At the RPBE level, Hf₂ZrNbN₄ (space group I-4m2) shows a unit-cell volume (16 atoms) of 188.1 Å³.